Simulation summary

2H-aluminum monophosphide | PET-MAD-S 1.6 (machine-learned potential) | unit-cell volume (Z = 2) 82.38 Å³
Al6CoCu2Ir (P3m1, #156) | r2SCAN | unit-cell volume (Z = 1) 145.5 Å³ | volume per atom 14.55 Å³
AgAlCCl4O (P-1, #2) | HSE06+D3(BJ) | unit-cell volume (Z = 2) 384.9 Å³ | volume per atom 24.06 Å³
Gd2Pd2Bi (P4/mbm) | r2SCAN | unit-cell volume 231.4 Å³ | number of formula units Z 2
Ni2In-type ytterbium(II) hydride | r2SCAN | unit-cell volume (Z = 2) 62.70 Å³ | volume per atom 10.45 Å³
Ba3V2O8 (R-3m) | r2SCAN0 | unit-cell volume (hexagonal axes) 611.5 Å³ | number of atoms in the cell 39
TbAgZn (Pnma) | PBE | unit-cell volume 254.6 Å³ | number of atoms in the cell 12
CsSc2F7 (Cmmm) | SevenNet-0 (machine-learned potential) | unit-cell volume 309.8 Å³ | number of formula units Z 2
ScF (R-3m) | r2SCAN | unit-cell volume (hexagonal axes) 84.84 Å³ | number of atoms in the cell 6 | volume per atom 14.14 Å³
Ba4Sb2O (I4mm) | rev-vdW-DF2 | unit-cell volume (14 atoms) 502.2 Å³ | volume per atom 35.87 Å³
B4VY (Pmmm, #47) | PET-OMAD-S (machine-learned potential) | unit-cell volume (6 atoms) 58.08 Å³
CoHo2O14Pa4 (C2, #5) | r2SCAN+U | unit-cell volume 527.9 Å³ | number of formula units Z 2 | volume per atom 12.57 Å³